Calculated properties

amorphous Si55Mg45 oxide by r2SCAN+rVV10 (remark: a learned potential made the glass) → vibrational entropy (300 K) 1.78 k_B per atom, zero-point vibrational energy (ZPVE) 92.9 meV/atom
a-In2O3-SnO2-ZnO (molar ratio 42.9:42.9:14.3) by r2SCAN+rVV10 (remark: a learned potential made the glass) → vibrational entropy (300 K) 2.62 k_B per atom, zero-point vibrational energy (ZPVE) 62.5 meV/atom